Within DFT-r2SCAN, Ca4In2Ga in R-3m, #166 is found to have a permittivity at 633 nm (ε1) of -9.2 and a permittivity at 633 nm (ε2) of 14.
Within DFT-r2SCAN, ScTa2Al4 in I4/mmm, #139 is found to have a permittivity at 633 nm (ε1) of 5.6 and a permittivity at 633 nm (ε2) of 18.
La4BiSe3 in I4/mmm was studied in r2SCAN+rVV10, where its permittivity at 633 nm (ε1) equals 3.6 and its permittivity at 633 nm (ε2) equals 3.8.
Within r2SCAN+rVV10, CsCdH in Cmcm, #63 is found to have a permittivity at 633 nm (ε1) of 2.2 and a permittivity at 633 nm (ε2) of 3.7.
Ca2GaSn2 in P4/mbm was studied in DFT-r2SCAN, where its permittivity at 633 nm (ε1) equals -0.21 and its permittivity at 633 nm (ε2) equals 19.
Sc4C2BiAs in P-6m2, #187 was studied in DFT-r2SCAN, where its permittivity at 633 nm (ε1) equals 7.6 and its permittivity at 633 nm (ε2) equals 13.
Within DFT-r2SCAN, Ca2NiPt3Ge4 in P-4m2, #115 is found to have a permittivity at 633 nm (ε1) of -9.9 and a permittivity at 633 nm (ε2) of 13.
La2Sc2Ge2O in I4/mmm, #139 was studied in DFT-r2SCAN, where its permittivity at 633 nm (ε1) equals 4.4 and its permittivity at 633 nm (ε2) equals 16.